crystal; space group; theory; result
Y6ScGaN8; P2/m; DFT (PBEsol); "unit cell volume 213.5 Å³; number of formula units Z 1; volume per atom 13.34 Å³"
Tl8HfMo6O24; C2/m; r2SCAN meta-GGA; "unit cell volume 1409 Å³; number of atoms in the cell 78"
cubic ZrC; -; PBE+D3; "unit cell volume 102.1 Å³; number of atoms in the cell 8"
Na3AsSe3; P2_13; r2SCAN+rVV10; "unit cell volume 684.6 Å³; number of atoms in the cell 28; volume per atom 24.45 Å³"